DFT results

With r2SCAN, we obtain for La5Au2Ge2 [Cmce] an E_hull of 66 meV/atom, a cohesive energy per atom of 4.65 eV atom⁻¹, a density of states at the Fermi energy of 0.78 per eV per atom, a Sommerfeld parameter γ from the bare DOS at EF of 16.65 mJ/(mol K²), a D_calc of 7.85 g/cc and a ΔHf (incl. SOC) of -0.856 eV atom⁻¹.
With r2SCAN, we obtain for Y3PtAl3Ge2 [P-62m] an E_hull of 0.0 meV/atom, a cohesive energy per atom of 5.05 eV atom⁻¹, a density of states at the Fermi energy of 0.44 per eV per atom, a Sommerfeld parameter γ from the bare DOS at EF of 9.45 mJ/(mol K²), a D_calc of 6.42 g/cc and a ΔHf (incl. SOC) of -0.981 eV atom⁻¹.
With r2SCAN, harmonic, at constant volume, we obtain for Ba9Sc2Si6O24 [R-3] a constant-volume heat capacity at 298 K (r2SCAN, harmonic approximation) of 763 J/(mol K).
With PBEsol+DMFT, we obtain for WPtRhCo [Pma2] (2 + 2 superlattice) a Sommerfeld coefficient γ of 11.192 mJ/(mol K²).
Calculations on ZrCoGe [Pnma] with PBEsol+DMFT yield a Sommerfeld coefficient γ of 6.429 mJ/(mol K²).
Calculations on Hf10CuSb5 [I422] with r2SCAN yield an E_hull of 0.0 meV/atom, a cohesive energy per atom of 5.55 eV atom⁻¹, a density of states at the Fermi energy of 0.48 per eV per atom, a Sommerfeld parameter γ from the bare DOS at EF of 18.2 mJ/(mol K²), a D_calc of 12.25 g/cc and a ΔHf (incl. SOC) of -0.535 eV atom⁻¹.
Calculations on InVSe2 [P-6m2] ([0001], [1-100] shear strain component = +0.75%) with PBEsol+DMFT yield a Sommerfeld coefficient γ of 5.844 mJ/(mol K²).
Calculations on Ti2Ag3 [I4/mmm] (10 GPa) with PBEsol+DMFT yield a Sommerfeld coefficient γ of 22.730 mJ/(mol K²).